Simulation summary

doubly ordered perovskite NaYNiWO6 by r²SCAN+U (remark: without LO-TO splitting) → highest Γ-point phonon frequency 860 1/cm